[r2SCAN+U+rVV10] CsPb2MnBr8 (P-1): unit-cell volume (Z = 1) = 395.9 Å³
[rev-vdW-DF2] Lu3PbC (#221): unit-cell volume = 106.9 Å³, number of formula units Z = 1
[DFT-PBE] Gd2RuAl3 (P63/mmc): unit-cell volume = 235.6 Å³, number of atoms in the cell = 12
[r2SCAN+rVV10] C34H32N2O4 (P-1): unit-cell volume (Z = 1) = 634.3 Å³, volume per atom = 8.810 Å³
[optB88-vdW] SrAl2ZrO6 (#155): unit-cell volume (hexagonal axes) = 315.2 Å³, number of atoms in the cell = 30
[r2SCAN+rVV10] Tl3La3NpS8 (#166): unit-cell volume (hexagonal axes, Z = 3) = 1357 Å³, volume per atom = 30.16 Å³
[DFT-PBEsol] Sc5C (#12): unit-cell volume = 248.3 Å³, number of atoms in the cell = 12
[OFR2] Ti2CuHg (#123): unit-cell volume = 63.52 Å³, number of formula units Z = 1, volume per atom = 15.88 Å³
[DFT-HSE06] MoTi3CN (#38): unit-cell volume (Z = 2) = 147.8 Å³, volume per atom = 12.31 Å³
[SCAN+rVV10] TaMn (#221): unit-cell volume = 27.65 Å³, number of atoms in the cell = 2, volume per atom = 13.82 Å³
[PET-MAD-S 1.6 (machine-learned potential)] SnSi5 (#156): unit-cell volume (6 atoms) = 134.1 Å³
[DFT-PBEsol] BaSrInGaAl2 (Imm2): unit-cell volume (24 atoms) = 656.7 Å³
[DFT-PBEsol] InAlBN3 (Cm): unit-cell volume = 120.8 Å³, number of atoms in the cell = 12
[DFT (LDA)] pyrite-type nickel disulfide (#205): unit-cell volume (12 atoms) = 163.9 Å³
[DFT-PBEsol] ScSb (scandium antimonide) (#198): unit-cell volume (8 atoms) = 182.1 Å³
[DFT-r2SCAN] HfOsP (#189): unit-cell volume = 135.3 Å³, number of formula units Z = 3